DFT results

YCoC in P4$_2$/mmc, #131 by r2SCAN+rVV10 -> unit cell volume (Z = 2) 90.96 Å³
calcium tin oxide in R$\bar{3}$, #148 by MACE-MPA-0+D3(BJ) (machine-learned potential) -> unit cell volume (hexagonal axes) 406.7 Å³, number of formula units Z 6, volume per atom 13.56 Å³
As$_2$SeS$_2$ in P2$_1$, #4 by r2SCAN+D4 -> volume of the conventional unit cell 257.9 Å³, number of formula units Z 2, volume per atom 25.79 Å³
chromium monosilicide in P2$_1$3, #198 by MACE-MPA-0 (a learned potential that was trained on PBE), at its own relaxed structure and not DFT's -> cell volume V (Z = 4) 100.2 Å³
Al$_6$WO$_{12}$ in R$\bar{3}$, #148 by MACE-MPA-0+D3(BJ) (machine-learned potential) -> cell volume (hexagonal axes, Z = 3) 522.9 Å³
Th$_2$CAs in P6$_3$/mmc, #194 by r2SCAN+rVV10 -> unit cell volume (8 atoms) 185.5 Å³, volume per atom 23.19 Å³
Ag$_4$SrAs$_2$ in R$\bar{3}$m, #166 by DFT-r2SCAN -> unit cell volume (hexagonal axes) 440.8 Å³, number of atoms in the cell 21
ZrSe3 in P21/m by r2SCAN+rVV10 -> conventional cell volume (8 atoms) 192.6 Å³, volume per atom 24.07 Å³
monoclinic tungsten dioxide in P2$_1$/c, #14 by revTPSS -> unit cell volume (Z = 4) 133.9 Å³, volume per atom 11.16 Å³
Sb2SiO5 in C2/c by DFT-HSE06 -> volume of the conventional unit cell (32 atoms) 453.1 Å³, volume per atom 14.16 Å³
ordered Hf$_{0.8}$Zr$_{0.2}$N in Immm, #71 by DFT-PBE -> unit-cell volume 235.1 Å³, number of atoms in the cell 20, volume per atom 11.75 Å³
TiWN in P3m1 by DFT-r2SCAN -> conventional cell volume 36.43 Å³, number of atoms in the cell 3, volume per atom 12.14 Å³